First-principles data

1. Ta8C6N3 [P-31m, #162], (0001) surface: r2SCAN surface energy 1.5 J/m2
2. Ra4OF6 [P42/nmc, #137], (201) surface: r2SCAN surface energy 0.3 J/m2